Calculated properties

double perovskite La2ZnPtO6, substitutional Al impurity at the Zn site by r2SCAN with HSE06 band edges → zero-phonon line (ZPL) for hole capture at q = 0 2.47 eV, Franck–Condon shift for hole capture at charge 0 0.91 eV, average vibrational quantum for hole capture by a center of charge 0 53 meV, Huang–Rhys factor (lower bound) for hole capture in the 0 charge state 17.3, classical activation energy for non-radiative capture of a hole by the defect with charge 0 0.66 eV, peak emission energy E_em for hole capture at charge 0 (if radiative) 1.55 eV
BaZnSb2 in I4/mmm by DFT-LDA (remark: doubtful: it includes the strain energy of another functional's geometry) → enthalpy of formation -0.61 eV atom⁻¹
K3InNp2S6 in C2/m by r2SCAN+rVV10 → electron band mass 0.33 m0
Li3HfV2S6 in C2/m by r2SCAN meta-GGA → mean atomic volume 16.7 Å³ per atom